DFT results

ordered AgBr0.5Cl0.5 [No. 115] by PBE (remark: doubtful: it includes the strain energy of another functional's geometry) -> mixing energy relative to AgBr and AgCl in the F-43m structure 1.766 meV/atom